Y3Zr2N4 in P-3m1 by r2SCAN => net magnetic moment μ 0.00 μ_B/atom
CsKNa2S2 in P4mm by PET-OMat-S (machine-learned potential) => lowest zone-center optical phonon frequency (negative if imaginary) 66.89 1/cm
Sr2AuSb in Fm-3m by r²SCANh => formation enthalpy -1.08 eV/atom
Sn5Se6 in C2/m by r²SCAN+rVV10 => 5s-projected electron count per Sn site in the occupied bands 1.8, band center ε_5s − E_F of occupied Sn states -6.18 eV, 5p-projected electron count per Sn site in the occupied bands 1.8, 4p-projected electron count per Se site in the occupied bands 4.5, band center ε_4p − E_F of occupied Se states -3.16 eV